compound  method  rigid work of separation [J/m2]  interfacial spacing [Å]  WF of the contact [eV]  ΔE$_{vac}$ on adding the sheet [eV]
1L GaSe in contact with Ir(100)  r2SCAN+rVV10  1.19  2.33  5.74  -1.35